Task: estimate the PBEsol result for Nb<sub>2</sub>W<sub>2</sub>TiC<sub>5</sub> [P3m1].
Answer: frequency of the lowest Γ-point optical mode (negative values denote imaginary frequencies) 51.63 cm-1

Task: estimate the MACE-MPA-0 (machine-learned potential) result for MoRuSi [P-6m2].
Answer: frequency of the lowest Γ-point optical mode (negative values denote imaginary frequencies) 108.5 cm-1